Calculated properties

PBE+U predicts that orthorhombic LiEuP (No. 62) has a cell volume V (12 atoms) of 253.6 Å³ and a volume per atom of 21.13 Å³.
PET-OMAD-S (machine-learned potential) gives tetragonal HfZr3Ge4Sb4 (No. 107) a cell volume V of 491.3 Å³ and a number of formula units Z of 2.
PET-OMat-S (machine-learned potential) predicts that tetragonal SmCu2Sn2 (No. 129) has a cell volume V of 209.6 Å³, a number of formula units Z of 2 and a volume per atom of 20.96 Å³.
MACE-MPA-0 (machine-learned potential) gives cubic KNbO3 a cell volume V (5 atoms) of 66.77 Å³ and a volume per atom of 13.35 Å³.
DFT-PBEsol gives monoclinic Y2Nb2SiO9 (No. 12) a cell volume V (Z = 4) of 674.5 Å³.
r²SCAN+rVV10 gives Heusler Ni2TiAl a cell volume V of 198.4 Å³ and a number of atoms in the cell of 16.
DFT-r2SCAN gives tetragonal In4Se5S (No. 119) a cell volume V of 2190 Å³, a number of formula units Z of 8 and a volume per atom of 27.37 Å³.
PET-OMAD-S (machine-learned potential) gives tetragonal HfZrGe2O8 (No. 89) a cell volume V of 122.1 Å³ and a number of formula units Z of 1.
DFT-r2SCAN predicts that tetragonal HfTcSb (No. 139) has a cell volume V of 243.6 Å³ and a number of formula units Z of 4.
HISS gives rhombohedral Ag4SrSb2 (No. 166) a cell volume V (hexagonal axes, 21 atoms) of 499.2 Å³.
DFT-r2SCAN gives monoclinic K2Mg3F8 (No. 12) a cell volume V (26 atoms) of 380.9 Å³.
DFT-PBEsol gives hexagonal Sr2Sc2CAs2 (No. 187) a cell volume V of 173.8 Å³ and a number of formula units Z of 1.